Calculated properties

K2Te in Fm-3m, cubic by AM05 => unit cell volume 548.6 Å³, number of atoms in the cell 12
Yb2Ni4SnPb in P4/mmm, tetragonal by HSE06 => unit cell volume 288.7 Å³, number of formula units Z 2
ZnF2 in R-3m, rhombohedral by optB88-vdW => unit cell volume (hexagonal axes) 105.8 Å³, number of formula units Z 3
TaNbO5 in Pm by CHGNet 0.3.0 (machine-learned potential) (remark: doubtful) => unit cell volume (Z = 1) 99.92 Å³
ordered SnS0.2Te0.8 in I4/mmm, tetragonal by PET-OMat-S (machine-learned potential) => unit cell volume (20 atoms) 628.0 Å³, volume per atom 31.40 Å³
TiNb2Au in P4/mmm by r2SCAN => unit cell volume 69.16 Å³, number of formula units Z 1
Eu2Ge in Pnma by PBE => unit cell volume (12 atoms) 358.3 Å³, volume per atom 29.86 Å³
CdCl2 in R-3m, rhombohedral by CHGNet 0.3.0+D3(BJ) (machine-learned potential) => unit cell volume (hexagonal axes) 232.9 Å³, number of formula units Z 3
Sr2RuSnO6 in C2/m by PBE => unit cell volume (20 atoms) 263.8 Å³
Cs3Bi2Br9 in P-3m1, trigonal by HSE06 => unit cell volume 576.1 Å³, number of formula units Z 1, volume per atom 41.15 Å³
ZrNiGe4 in P4/mmm, tetragonal by PBEsol => unit cell volume (Z = 1) 104.3 Å³
LiCaPb in P-6m2 by r2SCAN => unit cell volume (Z = 3) 231.9 Å³, volume per atom 25.77 Å³
Ga3PAs2 in P3m1, trigonal by PBE => unit cell volume 136.4 Å³, number of atoms in the cell 6, volume per atom 22.73 Å³
MnSb in P6_3/mmc, hexagonal by MACE-MPA-0 (machine-learned potential) => unit cell volume (Z = 2) 80.73 Å³
TiCr2Pd9 in P4/mmm, tetragonal by PBEsol => unit cell volume 171.2 Å³, number of atoms in the cell 12
SbAs2 in P-3m1, trigonal by r2SCAN => unit cell volume 153.9 Å³, number of atoms in the cell 6